Simulation summary

With r2SCAN, we obtain for ScCm$_{2}$NbO$_{7}$ (Imma, No. 74) an average Sc Bader charge of 2.13 e, an average QTAIM charge on Cm of 2.15 e, an average Nb Bader charge of 2.91 e and an average O Bader charge of -1.33 e.
With r2SCAN, we obtain for LiMnMoO$_{4}$F (P$\bar{1}$, No. 2) a magnetization M of 0.00 μB/atom.
With HSE06 with r²SCAN's spin-orbit shift, we obtain for 1L-WS$_{2}$/1L-GeH a calculated E$_{g}$(GeH) of 1.95 eV and a calculated E$_{g}$(WS$_{2}$) of 2.04 eV.
Calculations on the (110) HfZr$_{4}$Zn surface (P4/mmm, No. 123) (6.6 Å thin film) with HSE06 yield a work function of 3.95 eV.
With r²SCAN+rVV10 and r²SCAN, we obtain for hexagonal zinc telluride (P6$_{3}$mc, No. 186) a wavenumber of the most intense Raman band of 182 1/cm, an area fraction of the most intense Raman line in per cent of 39, a scattering efficiency of the strongest Raman-active phonon of 26 ×10⁻⁹ per cm per sr, a Raman efficiency (total) of 67 ×10⁻⁹ per cm per sr and a mean ε$_{∞}$ of 7.64. In the lab, ZnTe (cubic, F-43m) shows an electronic permittivity of 7.3 (300 K).
Calculations on Fe$_{4}$CoIr$_{5}$ (Pmmm, No. 47) with r2SCAN yield a g(E$_{F}$) of 0.48 per eV per atom.
Calculations on Ba$_{2}$Ag$_{3}$InGa$_{4}$ (P$\bar{4}$m2, No. 115) with r2SCAN yield a cell volume per atom of 24.0 Å3/atom.
Calculations on a sheet of HfTiS2Se2 (Pm) (1 layer) with r²SCAN+D3(BJ) yield a cleavage energy of 0.36 J m-2.
With PBEsol, we obtain for Fr$_{6}$Se$_{2}$IBr (P$\bar{6}$m2, No. 187) (under biaxial strain of +2% in the (0001) plane) a lowest optical-branch frequency at the BZ center (negative for an imaginary mode) of -34.95 1/cm, a one-third of the trace of the high-frequency dielectric tensor of 3.552 and a static refractive index n(0) averaged over directions of 1.885.
Calculations on SrGa$_{4}$O$_{7}$ (C2/c, No. 15) (-0.75% [010] uniaxial strain) with PBEsol (remark: without LO-TO splitting) yield a top zone-centre optical mode of 804 1/cm.
Calculations on SrMn$_{2}$(PO$_{4}$)$_{2}$ (R$\bar{3}$, No. 148) with r²SCAN+U yield a hole effective mass m$_{h}$* in the (001) plane of 6.8 mₑ.
Calculations on VFe$_{4}$Sn (F$\bar{4}$3m, No. 216) with r²SCAN + spin-orbit coupling yield a m$_{orb}$(V) for M ∥ a of -0.029 μ_B, a m$_{orb}$(Fe) for M ∥ a of 0.043 μ_B and a m$_{orb}$(Sn) for M ∥ a of -0.003 μ_B.
With r²SCAN+U, we obtain for Cu$_{4}$FeTiO$_{6}$ (P1, No. 1) a max. atomic moment of 3.97 μ_B, a magnetization of 0.00 T and an energetic preference for ferromagnetism over the lowest-lying alternative ordering of -12 meV per magnetic atom.
Calculations on CaZnOSe (Pnma, No. 62) with r²SCAN + spin-orbit coupling yield a VB spin splitting of 0.00 meV, a valence-band spin-splitting strength α$_{v}$ of 0.00 eV Å, a conduction-electron spin splitting of 0.00 meV and a spin-splitting coefficient α for conduction electrons of 0.00 eV Å.
With r2SCAN, we obtain for AlAsTe (Pca2$_{1}$, No. 29) an abs(C$_{Q}$) for As of 219 MHz, a max. NQR freq. (As) of 109 MHz, an electric field gradient V$_{zz}$ at Te of 42.9 ×10²¹ V/m² and an asymmetry parameter of the electric field gradient at Te of 0.02.
Calculations on Pt$_{2}$AuZn$_{7}$ (P3m1, No. 156) with r2SCAN yield an imaginary part of the interband dielectric function at 3 eV of 8.5 and an imaginary part of the interband dielectric function at 5 eV of 4.5.
Calculations on SnNbS2 (P63/mmc) with r2SCAN yield a Fermi-level DOS projected onto Sn 5s orbitals (per eV per Sn atom) of 0.10, a Fermi-level DOS projected onto Sn 5p orbitals (per eV per Sn atom) of 0.27, a Fermi-level DOS projected onto Nb 4d orbitals (per eV per Nb atom) of 0.54 and a Fermi-level DOS projected onto S 3p orbitals (per eV per S atom) of 0.085.
Calculations on NbVB$_{4}$ (Pmma, No. 51) (2/2 superlattice) with r2SCAN yield a mean interatomic distance between vanadium and its 12 nearest neighbouring atoms of 2.360 angstrom.
Calculations on Pd$_{14}$CuTe (Amm2, No. 38) with r2SCAN yield a net spin magnetic moment including spin–orbit interaction of 2.15 μB per formula unit.
With r²SCAN+rVV10 with HSE06 band edges, we obtain for an orthorhombic PdSi (111) contact on cubic KTaO$_{3}$ (110) (remark: this method failed a lab check: a barrier's change between two metals on one substrate) an n-type barrier height of -0.252 eV and a p-type barrier height of 3.68 eV.
With r2SCAN, we obtain for SrHgPb (P6$_{3}$mc, No. 186) a formation energy of -0.59 eV atom⁻¹.
With r²SCAN+rVV10 with HSE06 band edges, we obtain for HfS2 on ZrNI a conduction band offset E$_{c}$(HfS$_{2}$) − E$_{c}$(ZrNI) of -0.660 eV.
With r2SCAN, we obtain for Ag2Ga2S3Te (C2) (-3% biaxial strain in the (001) plane) a strain-induced change in total energy of 9.062 meV atom⁻¹ and an average in-plane normal stress (+ tensile, − compressive) of -2.046 GPa.
With r²SCAN+rVV10, we obtain for tetragonal ZrGeO$_{4}$ (001)/cubic SrSe (100) a W$_{sep}$ of 0.54 J m-2, a minimum distance across the interface d$_{min}$ of 2.45 angstrom and an interface dipole of 0.75 eV.
With PBEsol, we obtain for PdSn (Pnma) a mean density of states in a window of roughly ±0.2 eV centred on E$_{F}$ of 0.238 states/eV per atom.
Calculations on Y$_{3}$Ag$_{3}$HfTe$_{8}$ (R$\bar{3}$m, No. 166) with r²SCAN shifted to the HSE06 gap + spin-orbit coupling yield an ordinary refractive index at 589 nm of 4.31 and a c-axis refractive index at 589 nm of 3.97.
Calculations on LaIrGe$_{3}$ (I4mm, No. 107) with r²SCAN + spin-orbit coupling (remark: The undoped crystal's own electrons and holes change the coefficient by 10 μV/K or more up to 10²¹ per cm³ at 300 K, up to 10²¹ at 600 K and up to 10²¹ at 900 K, and the second set's often at heavier doping and lower temperature too. Those values hang on the overlap, and on giving electrons and holes the same relaxation time. HSE06 gives these bands no gap) yield an intrinsic conductivity per unit relaxation time (σ/τ) at room temperature of 270 ×10¹⁸ per Ω m s, an intrinsic conductivity per unit relaxation time (σ/τ) at T = 600 K of 270 ×10¹⁸ per Ω m s and an intrinsic conductivity per unit relaxation time (σ/τ) at T = 900 K of 270 ×10¹⁸ per Ω m s.
With PBEsol, we obtain for Sr$_{3}$NiAs$_{2}$O$_{9}$ (P$\bar{3}$m1, No. 164) a formation energy of -2.00 eV atom⁻¹.
With r²SCAN+rVV10, we obtain for BaAu$_{2}$SiSe$_{4}$ (I222, No. 23) (temperature: 600 K) a cutoff frequency for 50% of the phonon heat transport of 26 1/cm and a cutoff frequency for 90% of the phonon heat transport of 72 1/cm.
With r2SCAN, we obtain for RbTlPbO3 (P21/m) an effective mass of holes in the b direction of 1.0 mₑ, a hole effective mass along the a axis of 5.7 mₑ and a m$_{h}$* (⊥ ab plane) of 25 mₑ.
Calculations on As2Te3O11 (P-1) (at 300 K) with r²SCAN+rVV10 yield a cutoff frequency for 50% of the phonon heat transport of 41 1/cm and a cutoff frequency for 90% of the phonon heat transport of 129 1/cm.
Calculations on Rb$_{2}$KDyF$_{6}$ (P2$_{1}$/c, No. 14) with r2SCAN (remark: 4f levels left out) yield a convex hull distance ΔE$_{hull}$ of 0.0 meV atom⁻¹ and a density ρ of 4.09 g cm⁻³.